DFT results

Al3RuSn2Y3 in P31m, neutral vacancy on the Y sublattice, 27-atom supercell, referenced to the pure elements
functional: hybrid DFT (HSE06)
remark: doubtful: it includes the strain energy of another functional's geometry
formation energy: 4.04 eV